Simulation summary

Within r2SCAN+rVV10, amorphous Ge0.23P0.07Se0.39S0.31 (remark: a learned potential made the glass) is found to have a vibrational entropy at 300 K of 4.23 k_B per atom and a zero-point energy of 36.4 meV/atom.
amorphous Fe0.79B0.13P0.08 was studied in r2SCAN (remark: a learned potential made the glass), where its vibrational entropy at 300 K equals 3.18 k_B per atom and its zero-point energy equals 45.4 meV/atom.
amorphous Ti0.65Pb0.19Nb0.16O1.89 was studied in r2SCAN+rVV10 (remark: a learned potential made the glass), where its vibrational entropy at 300 K equals 2.43 k_B per atom and its zero-point energy equals 69.1 meV/atom.
amorphous Zr39Hf35Ti17La9 oxide was studied in r2SCAN+rVV10 (remark: a learned potential made the glass), where its vibrational entropy at 300 K equals 2.37 k_B per atom and its zero-point energy equals 67.8 meV/atom.